{"formula": "NaSrAs", "sg": "F-43m", "xc": "MACE-MPA-0 (machine-learned potential)", "Voigt–Reuss–Hill shear modulus [GPa]": 16.76, "Hill Young's modulus EH [GPa]": 42.69, "C11 [GPa]": 57.50, "C12 [GPa]": 18.41, "C44 [GPa]": 15.12, "isotropic Poisson ratio (VRH)": 0.274}
{"formula": "CsCrSe2", "sg": "R-3m", "xc": "PET-OMat-S (machine-learned potential)", "Voigt–Reuss–Hill shear modulus [GPa]": 23.44, "Hill Young's modulus EH [GPa]": 58.79, "C11 [GPa]": 75.61, "C12 [GPa]": 20.52, "C13 [GPa]": 22.19, "C33 [GPa]": 77.49}
{"formula": "PoTe3Cl4", "sg": "Cm, no. 8", "xc": "rVV10", "Voigt–Reuss–Hill shear modulus [GPa]": 11.48, "Hill Young's modulus EH [GPa]": 29.25, "maximum zone-centre vibrational frequency of the computational cell [cm-1]": 269.3, "mixing enthalpy with respect to C2/m PoCl and C2/m TeCl [meV/atom]": -2.299, "isotropic Poisson ratio (VRH)": 0.274}
{"formula": "La2Rh4FeP3 (lanthanum rhodium iron phosphide)", "sg": "P-4m2, no. 115", "xc": "PET-OMat-S (machine-learned potential)", "Voigt–Reuss–Hill shear modulus [GPa]": 63.25, "Hill Young's modulus EH [GPa]": 165.9, "C11 [GPa]": 215.8, "C12 [GPa]": 107.0, "C13 [GPa]": 112.7, "C33 [GPa]": 228.2}
{"formula": "InGa3BAs5", "sg": "R3m, no. 160", "xc": "PET-MAD-S 1.6 (machine-learned potential)", "Voigt–Reuss–Hill shear modulus [GPa]": 41.36, "Hill Young's modulus EH [GPa]": 103.5, "C11 [GPa]": 123.4, "C12 [GPa]": 40.64, "C13 [GPa]": 34.33, "C33 [GPa]": 160.0}
{"formula": "TiNb5In2", "sg": "I4/mmm", "xc": "PET-OMAD-S (machine-learned potential)", "Voigt–Reuss–Hill shear modulus [GPa]": 46.83, "Hill Young's modulus EH [GPa]": 125.8, "C11 [GPa]": 216.6, "C12 [GPa]": 76.44, "C13 [GPa]": 109.0, "C33 [GPa]": 182.8}
{"formula": "normal spinel MgGa2O4", "xc": "SG4", "Voigt–Reuss–Hill shear modulus [GPa]": 77.17, "Hill Young's modulus EH [GPa]": 202.0, "C11 [GPa]": 235.3, "C12 [GPa]": 146.2, "C44 [GPa]": 111.5, "isotropic Poisson ratio (VRH)": 0.309, "experiment": "C11 280.2 GPa (spinel, single crystal, 295 K, resonant ultrasound spectroscopy), C12 148 GPa (spinel, single crystal, 295 K, resonant ultrasound spectroscopy), C44 129.87 GPa (spinel, single crystal, 295 K, resonant ultrasound spectroscopy)"}
{"formula": "ZnSeO4", "sg": "I41/a, no. 88", "xc": "rVV10", "Voigt–Reuss–Hill shear modulus [GPa]": 24.27, "Hill Young's modulus EH [GPa]": 62.97, "C11 [GPa]": 146.4, "C12 [GPa]": 98.74, "C13 [GPa]": 45.68}
{"formula": "Pt-Al compound Pt7Al", "sg": "Fm-3m, no. 225", "xc": "DFT (PBEsol)", "Voigt–Reuss–Hill shear modulus [GPa]": 78.29, "Hill Young's modulus EH [GPa]": 214.2, "C11 [GPa]": 354.6, "C12 [GPa]": 228.5, "C44 [GPa]": 90.49, "isotropic Poisson ratio (VRH)": 0.368}
{"formula": "MnRuP4 (manganese ruthenium phosphide)", "sg": "P2/m, no. 10", "xc": "r2SCAN meta-GGA", "remark": "doubtful", "Voigt–Reuss–Hill shear modulus [GPa]": 114.7, "Hill Young's modulus EH [GPa]": 269.8, "isotropic Poisson ratio (VRH)": 0.176, "polycrystalline longitudinal elastic wave velocity vl [km/s]": 7.382, "vt (polycrystal) [km/s]": 4.627, "Debye temperature from elastic constants [K]": 622.7}
{"formula": "SrAgSb", "sg": "P-6m2", "xc": "MACE-MPA-0 (machine-learned potential)", "Voigt–Reuss–Hill shear modulus [GPa]": 21.60, "Hill Young's modulus EH [GPa]": 54.13, "C11 [GPa]": 82.66, "C12 [GPa]": 37.84, "C13 [GPa]": 13.03, "C33 [GPa]": 52.89}
{"formula": "Ag2Ga2Te3Se", "sg": "Fmm2", "xc": "PET-MAD-S 1.6 (machine-learned potential)", "Voigt–Reuss–Hill shear modulus [GPa]": 17.05, "Hill Young's modulus EH [GPa]": 45.68, "maximum zone-centre vibrational frequency of the computational cell [cm-1]": 226.9, "mixing enthalpy with respect to P-4m2 AgGaTe2 and P-4m2 AgGaSe2 [meV/atom]": 7.915, "isotropic Poisson ratio (VRH)": 0.340, "polycrystalline longitudinal elastic wave velocity vl [km/s]": 3.478}
{"formula": "PbGe7", "sg": "I-42m", "xc": "PET-OMAD-S (machine-learned potential)", "Voigt–Reuss–Hill shear modulus [GPa]": 29.64, "Hill Young's modulus EH [GPa]": 75.42, "C11 [GPa]": 83.57, "C12 [GPa]": 40.92, "C13 [GPa]": 41.30, "C33 [GPa]": 82.38}
{"formula": "FeCoPtNi", "sg": "Pmmm", "xc": "EAM (force field)", "Voigt–Reuss–Hill shear modulus [GPa]": 51.75, "Hill Young's modulus EH [GPa]": 142.0, "isotropic Poisson ratio (VRH)": 0.372, "polycrystalline longitudinal elastic wave velocity vl [km/s]": 4.416, "vt (polycrystal) [km/s]": 1.992, "Debye temperature from elastic constants [K]": 294.3}
{"formula": "NbIO4F2", "sg": "P1", "xc": "SevenNet-0+D3(BJ) (machine-learned potential)", "Voigt–Reuss–Hill shear modulus [GPa]": 19.37, "Hill Young's modulus EH [GPa]": 43.99, "maximum zone-centre vibrational frequency of the computational cell [cm-1]": 913.6, "isotropic Poisson ratio (VRH)": 0.135, "polycrystalline longitudinal elastic wave velocity vl [km/s]": 3.221, "vt (polycrystal) [km/s]": 2.091}
{"formula": "Ca-Ir-Zn-Sn compound Ca2Ir4ZnSn3", "sg": "P-4m2, no. 115", "xc": "PET-OMAD-S (machine-learned potential)", "Voigt–Reuss–Hill shear modulus [GPa]": 23.68, "Hill Young's modulus EH [GPa]": 66.50, "C11 [GPa]": 133.3, "C12 [GPa]": 88.36, "C13 [GPa]": 119.5, "C33 [GPa]": 173.4}